Computed values

Crystal	Symmetry	Case	Theory	Remark	Result
Al5V4	I4/mmm, #139	substitutional W on the vanadium site, 1 of 12 replaced	BEEF-vdW	doubtful: it includes the strain energy of another functional's geometry	substitution energy 0.46 eV
Pt5IrHf2	Pbam, #55	-	DFT-r2SCAN	-	mean Bader basin volume (Hf) 11.3 Å³; mean Bader basin volume (Ir) 17.3 Å³; mean Bader basin volume (Pt) 17.5 Å³
ScBi3Se6	P21/m, #11	-	r2SCAN+SOC	The undoped crystal's own electrons and holes change the coefficient by 10 μV/K or more up to 10¹⁹ per cm³ at 600 K and up to 10²⁰ at 900 K, and the second set's often at heavier doping and lower temperature too. Those values, of which some even have their sign reversed, hang on the gap, and on giving electrons and holes the same relaxation time. r2SCAN usually makes a gap too narrow. HSE06 gives these bands a gap of 0.56 eV	undoped conductivity over relaxation time (third, 300 K) 0.00088 ×10¹⁸ per Ω m s; undoped conductivity over relaxation time (third, 600 K) 0.090 ×10¹⁸ per Ω m s; undoped conductivity over relaxation time (third, 900 K) 0.41 ×10¹⁸ per Ω m s
GaHgAg6	P4/mmm, #123	-	DFT-PBEsol	-	density of states within about 0.2 eV of the Fermi level 0.318 states/eV per atom
Cs3SrAs2O8	C2/m, #12	-	DFT-r2SCAN	-	electron mass (at 2° from [101]) 1.9 m_e; electron mass (along b) 26 m_e; electron mass (at 19° from [10−1]) 29 m_e
Ti2BaTeO8	C2/m, #12	-	DFT-r2SCAN	-	energy above hull 115 meV/atom; cohesive energy 5.59 eV/atom; density 4.22 g/cm³; formation energy with spin-orbit coupling -2.550 eV/atom
Al2GaBN4	P3m1, #156	-	DFT-PBEsol	-	lowest optical phonon at the zone centre (negative if imaginary) 127.5 cm⁻¹; mean electronic relative permittivity 5.049; long-wavelength refractive index (mean over directions) 2.247; birefringence (extraordinary less ordinary index) 0.012
amorphous Ge33Te67	-	-	DFT-HSE06	a learned potential made the glass	calculated gap without tail states 1.229 eV
Na3NdB2O6	P21/c, #14	-	DFT-r2SCAN	-	bulk modulus 68 GPa
Zn2Au2CaSr	P-3m1, #164	-	DFT-r2SCAN	-	density of states within about 0.2 eV of the Fermi level 0.554 states/eV per atom; Drude plasma energy (mean over directions) 5.391 eV; Drude plasma energy (in the basal plane) 6.269 eV; Drude plasma energy (along c) 2.933 eV; resistivity times mean free path, ρλ (mean over directions) 13.47 10⁻¹⁶ Ω m²; resistivity times mean free path, ρλ (in the basal plane) 10.18 10⁻¹⁶ Ω m²
K2PdS2	Cmc21	-	SevenNet-0 (machine-learned potential)	-	lowest optical phonon at the zone centre (negative if imaginary) 28.47 cm⁻¹
Na7O2At3	I4/mmm	-	DFT-r2SCAN	-	energy above hull 4 meV/atom; density 4.73 g/cm³; formation energy with spin-orbit coupling -1.275 eV/atom